Computed values

Compound	Space group	Case	Functional	Remark	Result
CoGePtSi	P4mm	on the lattice of PtTiGeSi	r2SCAN+SOC	-	maximum local spin moment 1.046 Bohr magnetons; highest atom-resolved orbital moment mL in absolute value 0.051 Bohr magnetons
pyrite-type GeN₂	Pa3̄	Ta replacing Ge (Ta(Ge)), 1 in 8	r2SCAN	doubtful	maximum local spin moment 0.476 Bohr magnetons